DFT results

Formula, Symmetry, Theory, Remark, Mean combined spin moment of each Co atom and the polarization it induces [μB]
DyCoSi, Pnma, r²SCAN, "The state that began with all its spins parallel has moments of quite other sizes, and lies 31 meV per spin above this order in r2SCAN, which is far less than in the model. So its spins don't follow the model, and none of these values can be relied on", 0.74